Simulation summary

Ba2SrCaO8 (Immm) by LDA (remark: doubtful: it includes the strain energy of another functional's geometry) → energy relative to the composition-weighted average of BaSrO₄ and BaCaO₄ in their Cmmm forms -5.679 meV/atom